With strained cells' stresses (r2SCAN), we obtain for half-Heusler ZrCoSb a longitudinal elastic modulus (AMSET input) of 261 GPa.